Calculated properties

1. Ba3Ir4Sn4 (space group I-43m), 193Ir Mössbauer spectrum: r2SCAN meta-GGA isomeric shift of iridium referred to Ir metal -0.69 mm/s
2. La2GdMg3Ir2Pd (space group Amm2, no. 38), iridium-193 Mössbauer spectra: r2SCAN meta-GGA isomeric shift of iridium referred to Ir metal 2.31 mm/s
3. YIrIn2 (space group Cmcm, no. 63), iridium-193 Mössbauer spectra: r2SCAN meta-GGA isomeric shift of iridium referred to Ir metal 0.28 mm/s
4. WNiIr2 (space group I4/mmm), 193Ir Mössbauer spectrum: r2SCAN meta-GGA isomeric shift of iridium referred to Ir metal 0.81 mm/s
5. Sr3Ir4In4 (space group I-43m, no. 217), iridium-193 Mössbauer spectra: r2SCAN meta-GGA isomeric shift of iridium referred to Ir metal -0.22 mm/s
6. YIr4Zn8 (space group I4/mmm, no. 139), iridium-193 Mössbauer spectra: r2SCAN meta-GGA isomeric shift of iridium referred to Ir metal -0.32 mm/s
7. Mg2IrAu (space group P4/mmm), 193Ir Mössbauer spectrum: r2SCAN meta-GGA isomeric shift of iridium referred to Ir metal -0.43 mm/s
8. NaAg2IrCl8 (space group P2/m, no. 10), iridium-193 Mössbauer spectra: r2SCAN+rVV10 isomeric shift of iridium referred to Ir metal -1.28 mm/s
9. Nb2IrPd (space group P4/mmm), 193Ir Mössbauer spectrum: r2SCAN meta-GGA isomeric shift of iridium referred to Ir metal 1.23 mm/s
10. YRhIrIn (space group F-43m, no. 216), iridium-193 Mössbauer spectra: r2SCAN meta-GGA isomeric shift of iridium referred to Ir metal -0.42 mm/s, iridium quadrupole splitting Δ 0.00 mm/s
11. Y3IrPt2In3 (space group P-62m, no. 189), iridium-193 Mössbauer spectra: r2SCAN meta-GGA isomeric shift of iridium referred to Ir metal 0.41 mm/s
12. RbIrF6 (space group R-3m), 193Ir Mössbauer spectrum: r2SCAN meta-GGA isomeric shift of iridium referred to Ir metal -0.38 mm/s